{"compound": "intermetallic Ti8WBi2", "space_group": "C2/m, #12", "method": "r²SCAN", "Bader partial charge averaged over Ti sites [e]": 0.71, "Bader partial charge averaged over W sites [e]": -2.51, "Bader partial charge averaged over Bi sites [e]": -1.58}
{"compound": "rubidium silver tin chloride (Rb2Ag2SnCl6)", "space_group": "C2/m, #12", "method": "HSE", "computed energy band gap [eV]": 3.13}
{"compound": "CaMg14CoO16", "space_group": "Pmmm", "method": "r2SCAN+U", "second-order elastic constant C44 [GPa]": 141, "second-order elastic constant C55 [GPa]": 137, "second-order elastic constant C66 [GPa]": 140}
{"compound": "intermetallic Zr5Mo(20-1) slab", "space_group": "C2/m, #12", "system": "half a plane of Zr termination above Zr and Zr", "method": "r²SCAN", "isotropic surface stress f (tensile positive) [N/m]": 1.3}
{"compound": "Ag1 C2 La1 O6", "space_group": "C2/c, #15", "method": "r2SCAN shifted to the HSE06 gap", "long-wavelength refractive index": 1.74, "ε_inf": 3.02, "refractive index at 589 nm": 1.76, "birefringence in the long-wavelength limit": 0.115, "birefringence (λ = 589 nm)": 0.122, "V_d": 48}
{"compound": "B2 Ba2 Cd1 O6(100) slab", "space_group": "C2/m, #12", "system": "film thickness 12.7 Å", "method": "HSE03", "computed energy band gap [eV]": 3.84}
{"compound": "calcium indium oxide (Ca3In2O6)", "space_group": "Pbam, #55", "system": "temperature: 300", "method": "self-consistent phonons (a learned potential corrected by r2SCAN, on DFT's structure as the potential relaxed it when warm)", "minimum static SCPH frequency in the supercell at 300 K with a machine-learned potential corrected to r2SCAN [cm⁻¹]": 42, "lowest static phonon frequency among unit-cell-doubling modes at 300 K from SCPH using an r²SCAN-corrected interatomic potential [cm⁻¹]": 107, "static frequency of the lowest Γ-point optical phonon at 300 K from SCPH with an r2SCAN-corrected potential [cm⁻¹]": 42, "anharmonicity score σ^A at 300 K from SCPH using an r2SCAN-corrected MLIP": 0.221, "equilibrium volume at 300 K (SCPH, r2SCAN-corrected MLIP) [A^3/atom]": 13.42, "SCPH lattice vibrational free energy at 300 K (r2SCAN-corrected machine-learned force field) [meV atom⁻¹]": 27.3}
{"compound": "gold tantalum telluride (AuTaTe5)", "space_group": "Cmcm, #63", "system": "(041) facet, Te (out of AuTe2) termination above Te (out of TaTe), Te, Au, Te, Te, Ta (out of TaTe) and AuTe2 and, on the other side, Te (out of TaTe) termination above Te, Te, Te, Ta (out of TaTe), AuTe (out of AuTe2) and TaTe", "method": "r2SCAN+rVV10", "average surface energy of the two slab faces [J/m²]": 0.25, "average isotropic surface stress (positive = tensile) [N/m]": 0.1}
{"compound": "niobium cobalt silicide (Nb4Co4Si7)", "space_group": "I4/mmm, #139", "method": "r²SCAN", "resistivity–mean free path product along the worst axis [×10⁻¹⁶ Ω m²]": 25.8}
{"compound": "ordered Ba0.75Sr0.25Po", "space_group": "Cmmm, #65", "method": "r2SCAN+rVV10", "energy above the hull (EAH) [meV atom⁻¹]": 8, "cohesive energy [eV/atom]": 4.13, "density [g/cm^3]": 6.28, "formation enthalpy with spin-orbit coupling [eV/atom]": -1.729}
{"compound": "calcium scandium selenide (CaSc3Se4)", "space_group": "P4/mmm, #123", "method": "r²SCAN", "Ca 3d partial density of states at the Fermi level per eV per Ca atom": 0.18, "Sc 3d partial density of states at the Fermi level per eV per Sc atom": 1.16, "Se 4p partial density of states at the Fermi level per eV per Se atom": 0.059}
{"compound": "intermetallic LaPt4Sn12", "space_group": "Im-3, #204", "method": "r²SCAN", "Bader partial charge averaged over La sites [e]": 1.51, "Bader partial charge averaged over Pt sites [e]": -1.26, "Bader partial charge averaged over Sn sites [e]": 0.29}
{"compound": "scandium niobium iridium antimonide (ScNbIr2Sb2)", "space_group": "Pmn21, #31", "method": "r2SCAN + spin-orbit coupling", "remark": "The undoped crystal's own electrons and holes change the coefficient by 10 μV/K or more up to 10¹⁸ per cm³ at 600 K and up to 10¹⁹ at 900 K, and the second set's often at heavier doping and lower temperature too. Those values, of which some even have their sign reversed, hang on the gap, and on giving electrons and holes the same relaxation time. HSE06 gives these bands a gap of 0.94 eV", "S (undoped, 300 K) [uV/K]": -29, "S (undoped, 600 K) [uV/K]": -53, "S (undoped, 900 K) [uV/K]": -63}
{"compound": "copper cadmium aluminum telluride (CuCdAlTe3)", "space_group": "C2221, #20", "method": "r²SCAN", "shear elastic modulus [GPa]": 21, "elastic modulus [GPa]": 55}
{"compound": "intermetallic Cu5Ag2", "space_group": "C2/m, #12", "method": "r²SCAN", "Re ε_r at 633 nm wavelength": -11, "ε_2 at 633 nm": 6.4}
{"compound": "C2H4K2N8O2", "space_group": "P21/c, #14", "method": "r2SCAN+rVV10", "hole effective mass along [100] [m_e]": 2.5, "hole effective mass along the b axis [m_e]": 42}